Calculated properties

Within DFT (PBEsol), Mo3Co2Ni (P-6m2, no. 187) is found to have a volume of the unit cell (6 atoms) of 76.99 Å³.
Within r2SCAN meta-GGA, CoNi5 (Cmmm) is found to have a volume of the unit cell (12 atoms) of 126.7 Å³.
NaMgBi (P-62m) was studied in r2SCAN meta-GGA, where its volume of the unit cell (9 atoms) equals 248.2 Å³ and its volume per atom equals 27.58 Å³.
ZnGa2SnAs4 (I-4, no. 82) was studied in HSE06 hybrid DFT, where its volume of the unit cell (Z = 2) equals 386.2 Å³.
BaHfSe3 (Pnma, no. 62) was studied in r2SCAN meta-GGA, where its volume of the unit cell equals 580.4 Å³, its number of atoms in the cell equals 20 and its volume per atom equals 29.02 Å³.
Within PET-MAD-S 1.6 (machine-learned potential), orthorhombic RuB2 is found to have a volume of the unit cell of 53.74 Å³ and a number of atoms in the cell of 6.
Sr6In2GaSi3 (C2, no. 5) was studied in MACE-MPA-0 (machine-learned potential), where its volume of the unit cell equals 749.6 Å³ and its number of formula units Z equals 2.
Within r2SCAN meta-GGA, TlTaS3 (Pnma, no. 62) is found to have a volume of the unit cell (20 atoms) of 475.2 Å³.